Simulation summary

- Ti3Te5 in P-1: HSE06 calculated bandgap 0.00 eV
- Ba2FeTaO6 in Fm-3m: r²SCAN+U calculated bandgap 2.52 eV
- monoclinic Ag2HgSiSe3S in Cm, monoclinic: HSE06 calculated bandgap 1.22 eV
- ZrSnSSe3 in Cm: r²SCAN+D3(BJ) calculated bandgap 0.88 eV
- orthorhombic NbV6Mo5 in Cmmm, orthorhombic: r2SCAN calculated bandgap 0.00 eV
- cubic CaGeSe2 in Fd-3m, cubic: r2SCAN calculated bandgap 2.10 eV
- Nb2VNi in Ama2: HSE06 calculated bandgap 0.00 eV
- RaPa2N4 in Fd-3m: r2SCAN calculated bandgap 2.62 eV
- triclinic C10H9N3OS in P-1, triclinic: r²SCAN+rVV10 calculated bandgap 2.86 eV
- monoclinic MgInF5 in C2/c, monoclinic: HSE06 calculated bandgap 7.07 eV
- tetragonal Li2CdSiSe4 in I-4, tetragonal: PBEsol calculated bandgap 2.39 eV
- monoclinic C2H8AsNO6 in P21/c, monoclinic: r²SCAN+rVV10 calculated bandgap 4.93 eV